Calculated properties

compound, symmetry, method, remark, result
NiBe2Al4, "Cmcm, orthorhombic", r²SCAN, -, unit-cell volume 352.5 Å³; number of atoms in the cell 28
Al3Ga3PAs2Sb3, Cm, HSE06, -, unit-cell volume (24 atoms) 611.1 Å³
dimagnesium nickel tetrahydride (Mg2NiH4), "Imm2, orthorhombic", r²SCAN, -, unit-cell volume (Z = 2) 129.8 Å³; volume per atom 9.270 Å³
Na2YUTe4, P2/m, r2SCAN+rVV10, -, unit-cell volume (Z = 1) 256.4 Å³
Mn2CoPtNi12, I4/mmm, MACE-MPA-0 (machine-learned potential), -, unit-cell volume 369.0 Å³; number of atoms in the cell 32
YMnC2, "Cmcm, orthorhombic", r²SCAN, -, unit-cell volume 194.1 Å³; number of atoms in the cell 16; volume per atom 12.13 Å³
Ir3PtAl4, "P4/mmm, tetragonal", r²SCAN, -, unit-cell volume 109.7 Å³; number of atoms in the cell 8; volume per atom 13.71 Å³
MgS, P63mc, PW91, -, unit-cell volume (Z = 4) 189.5 Å³
SrMgSn2O6, R3, r²SCAN, -, "unit-cell volume (hexagonal axes, 30 atoms) 381.0 Å³; volume per atom 12.70 Å³"
Sr4Ni3O9, P321, r2SCAN+U, -, unit-cell volume (48 atoms) 601.4 Å³
Bi2OSe2, "P4/nmm, tetragonal", r2SCAN+rVV10, -, unit-cell volume (10 atoms) 239.3 Å³
Er5Tl3, "P6_3/mcm, hexagonal", r²SCAN, -, unit-cell volume 447.0 Å³; number of formula units Z 2
Y2BiSbO6, "R3, rhombohedral", HSE06, doubtful, "unit-cell volume (hexagonal axes, Z = 3) 534.5 Å³"
Pt2Rh, "I4/mmm, tetragonal", r²SCAN, -, unit-cell volume 88.62 Å³; number of formula units Z 2; volume per atom 14.77 Å³
Mg4IrCuGe2, "P-6m2, hexagonal", PBEsol, -, unit-cell volume (8 atoms) 137.0 Å³
diniobium pentoxide (Nb2O5), "I4/mmm, tetragonal", PBEsol, -, unit-cell volume (Z = 2) 262.9 Å³